DFT results

With GGA-PBE, we obtain for L12 ZrIr3 in Pm-3m a conventional cell volume of 62.58 Å³ and a number of formula units Z of 1. With r²SCAN+rVV10, we obtain for Pd2Te3 in R-3m a volume of the unit cell (hexagonal axes) of 711.0 Å³, a number of formula units Z of 6 and a volume per atom of 23.70 Å³. Calculations on Sn2Si3Ge5 in Imm2 with r²SCAN yield a volume of the conventional unit cell of 479.0 Å³, a number of formula units Z of 2 and a volume per atom of 23.95 Å³. Calculations on tetragonal Nb4N3 with r²SCAN yield a volume of the unit cell (Z = 2) of 166.5 Å³. With r²SCAN, we obtain for Fe2MoB4 in Immm a unit cell volume of 117.2 Å³ and a number of formula units Z of 2. Calculations on Pt2CuAl5 in Pm with PET-OMAD-S (machine-learned potential) (remark: doubtful: it relaxed to a cell whose proportions differ from the given one's by over 8%) yield a unit cell volume (8 atoms) of 115.8 Å³. With PBEsol+U, we obtain for CoCdF4 in Cmmm a cell volume of 160.1 Å³ and a number of atoms in the cell of 12. Calculations on ZnAs2O4 in P42/mbc with r²SCAN yield a unit cell volume of 399.6 Å³, a number of atoms in the cell of 28 and a volume per atom of 14.27 Å³.